Simulation summary

* SbOBr (C2/m): r²SCAN+rVV10 mean atomic volume 23.6 Å³/atom
* Nb2NiRu intermetallic (Pmma), 2/2 SL: DFT-r2SCAN mean atomic volume 14.9 Å³/atom
* Ta5Pd (Cmmm): DFT-r2SCAN mean atomic volume 17.4 Å³/atom
* Hf3Zr6N (Cmc21): DFT-r2SCAN mean atomic volume 21.2 Å³/atom